We ran HSE06 on SnGe₂SeTe₂ (I4/mmm, No. 139) and found that its calculated Eg is 0.34 eV.